Calculations on V(F) in Na2UF8 (No. 139) with r2SCAN with HSE06 band edges yield a ZPL (h⁺ capture at q = 0) of 3.20 eV, a relaxation energy for hole capture in charge state 0 of 1.13 eV, an average phonon energy ⟨ħω⟩ for hole trapping at a defect of charge 0 of 60 meV, a lower limit of the Huang-Rhys parameter for hole capture at q = 0 of 18.9, a classical hole capture barrier from the configuration coordinate diagram (initial charge 0) of 0.94 eV and a PL peak position for radiative hole capture by the 0 charge state of 2.06 eV.
With r2SCAN meta-GGA, we obtain for MgZr2Ga2 (No. 127) a bulk elastic modulus of 105 GPa.
Calculations on NbGa3(001) grown on BaTe3(001) with r2SCAN+rVV10 (remark: this method failed a lab check: work of separation) yield an ideal work of separation (W_sep) of 1.35 J m⁻².
Calculations on Ba4AmO5 (No. 79) with r2SCAN meta-GGA yield a Ba-site Vzz of -5.89 ×10²¹ V/m², a quadrupole asymmetry parameter for barium of 0.75, a magnitude of the Ba quadrupole coupling constant of 33.6 MHz and a highest Ba NQR frequency of 18.3 MHz.
With r2SCAN meta-GGA, we obtain for Ba2RhPaO6 (Fm-3m) an E above hull of 0.0 meV atom⁻¹, an energy of cohesion of 6.23 eV atom⁻¹, a volumetric mass density of 7.88 g/cm³ and a ΔHf (incl. SOC) of -2.952 eV atom⁻¹.
Calculations on Ti4V2In3C3 (C2/c) with r2SCAN meta-GGA yield a minimum V–C interatomic distance of 2.04 Å, a minimum Ti–C interatomic distance of 2.12 Å and a minimum Ti–In interatomic distance of 2.96 Å.
Calculations on conduction-band electrons in KPrTe2 (No. 166) with HSE06 hybrid DFT yield a thermopower at 600 K for a doping level of 1e+18 cm⁻³ of -613 μV/K, a thermopower at 600 K for a doping level of 1e+19 cm⁻³ of -416 μV/K, a thermopower at 600 K for a doping level of 1e+20 cm⁻³ of -225 μV/K and a thermopower at 600 K for a doping level of 1e+21 cm⁻³ of -79 μV/K.
Calculations on Y2Ga7(4 0 -1) surface (No. 12) with r2SCAN meta-GGA yield a WF of 4.10 eV.
Calculations on KSrAg2Te4 (No. 107) with HSE06 hybrid DFT yield a computed bandgap of 0.00 eV.
Calculations on Sr(Ag) in AgInW2O8 (No. 13) (in the growth that favours it most) with r2SCAN with HSE06 band edges (remark: further charges may be stable) yield a defect formation energy ΔHD,q (q = +1, EF = EV) of -1.44 eV and a defect formation energy ΔHD,q (q = 0, EF = EV) of 1.36 eV.
Calculations on Ca3Pd2Al9 (No. 71) with r2SCAN meta-GGA yield a CIELAB lightness of 80, a CIELAB a* of 2, a yellowness (b*) of 1 and a CIELAB chroma C* of 2.
Calculations on ScPd (No. 62) with r2SCAN meta-GGA yield a stiffness coefficient c11 of 112 GPa, a stiffness coefficient c12 of 90.6 GPa, a stiffness coefficient c13 of 86.7 GPa, a stiffness coefficient c22 of 172 GPa, a stiffness coefficient c23 of 102 GPa and a stiffness coefficient c33 of 159 GPa.
With r2SCAN+U+rVV10, we obtain for CoMn2O6 (No. 162) a volumetric mass density of 4.75 g/cm³ and an energy above the convex hull of competing phases of 124 meV atom⁻¹.
With r2SCAN meta-GGA, we obtain for monoclinic Ga2Se3(0 1 0) surface (Se termination above GaSe) a vertical relaxation of surface selenium (negative towards the centre of the slab) of 0.07 Å.
Calculations on FrRbAt2 (No. 166) with r2SCAN+rVV10 yield a CBM effective mass of 0.28 m_e.
Calculations on MgMnInS4 (No. 74) with r2SCAN meta-GGA yield a Mg-site Vzz of -0.41 ×10²¹ V/m², a quadrupole asymmetry parameter for magnesium of 0.26, a magnitude of the Mg quadrupole coupling constant of 1.99 MHz, a highest Mg NQR frequency of 0.589 MHz, a Mn-site Vzz of 1.06 ×10²¹ V/m² and a quadrupole asymmetry parameter for manganese of 0.51.
Calculations on C12N2Br2F8 (P21/c) with r2SCAN+rVV10 yield a magnitude of the Br quadrupole coupling constant of 626 MHz and a highest Br NQR frequency of 314 MHz.
Calculations on CdCu11As4S12Se4 (No. 8) with r2SCAN meta-GGA yield an electronic DOS in a window of about ±0.4 eV centered on the Fermi energy of 0.254 states/eV per atom.
With r2SCAN with HSE06 band edges, we obtain for Vac(V) in zircon LuVO4 (remark: further charges may be stable) an unpaired electron count at charge +2 of 1, an unpaired electron count at charge +1 of 0.00, an unpaired electron count at charge -1 of 0.00, an unpaired electron count at charge -2 of 1 and an unpaired electron count at charge -3 of 0.00.
With r2SCAN meta-GGA, we obtain for Zr4FeAl (No. 124) a (ρλ)_max (worst transport axis) of 33.8 ×10⁻¹⁶ Ω m².
With r2SCAN meta-GGA, we obtain for RbLa2TlSe4 (No. 187) an enthalpy of formation of -1.88 eV atom⁻¹.
Calculations on Ag3Au7Sn2 (No. 10) with r2SCAN meta-GGA yield a DOS at EF with SOC of 0.35 per eV per atom.
With r2SCAN+rVV10, we obtain for BaSrAgSb (No. 216) an energy offset between the first and second valence bands of 1.53 eV.
With r2SCAN with spin–orbit coupling, we obtain for holes in the valence band of CdSbP (No. 5) (remark: The undoped crystal's own electrons and holes change the coefficient by 10 μV/K or more up to 10¹⁸ per cm³ at 600 K and up to 10¹⁹ at 900 K, and the second set's often at heavier doping and lower temperature too. Those values hang on the gap, and on giving electrons and holes the same relaxation time. r2SCAN usually makes a gap too narrow. HSE06 gives these bands a gap of 0.69 eV) a thermopower at 300 K for a doping level of 1e+18 cm⁻³ of 446 μV/K, a thermopower at 300 K for a doping level of 1e+19 cm⁻³ of 257 μV/K, a thermopower at 300 K for a doping level of 1e+20 cm⁻³ of 113 μV/K and a thermopower at 300 K for a doping level of 1e+21 cm⁻³ of 36 μV/K.
Calculations on LaP7 (No. 14) with r2SCAN meta-GGA yield a frequency of the highest polar LO mode of 486 cm^-1.
With r2SCAN with HSE06 band edges, we obtain for H(i) in chalcopyrite CuBS2 (in the growth that favours it most) a defect formation energy ΔHD,q (q = +1, EF = EV) of 1.22 eV and a defect formation energy ΔHD,q (q = -1, EF = EV) of 3.51 eV.
Calculations on V4O9Br (No. 8) (close pair) with PET-OMat-S (machine-learned potential) yield a pair interaction energy E_int (negative values indicate attraction) of 0.583 eV.
With r2SCAN meta-GGA, we obtain for Mg6RhCu5 (No. 65) a minimum Mg–Cu interatomic distance of 2.67 Å and a minimum Mg–Rh interatomic distance of 2.67 Å.
With r2SCAN meta-GGA, we obtain for ordered Cs1.5K0.5CrO4 (No. 164) an enthalpy of formation of -2.16 eV atom⁻¹.
Calculations on V(Ni)× in Ni2W(CN)8 (No. 140) (Ni-rich) with r2SCAN meta-GGA yield a formation energy without structural relaxation of 5.70 eV and a ΔM_tot of 2 Bohr magnetons.
With r2SCAN meta-GGA, we obtain for Zr3CoGe2 (No. 62) a Zr 4d electron count per atom (filled states) of 3.1, a zirconium 4d band centre (filled states only, Fermi level at zero) of -2.02 eV, a Co 3d electron count per atom (filled states) of 7.9, a cobalt 3d band centre (filled states only, Fermi level at zero) of -2.04 eV, a Ge 4s electron count per atom (filled states) of 1.3 and a germanium 4s band centre (filled states only, Fermi level at zero) of -9.11 eV.
With r2SCAN, from the optical spectrum, we obtain for Ho2Ni2Al (No. 71) an intraband plasma energy ħω_p of 4.02 eV.